DFT results

compound  symmetry  theory  result  experiment
CsSbO3  R-3  DFT-HSE06  calculated direct gap E$_g$^dir 4.28 eV  -
ZnFe$_2$O$_4$ (zinc ferrite)  R-3m  r2SCAN+U  calculated density 5.08 g/cm^3; energy relative to the most stable decomposition products 124 meV/atom  ZnFe2O4 (franklinite, Fd-3m): density 5.21 g/cm³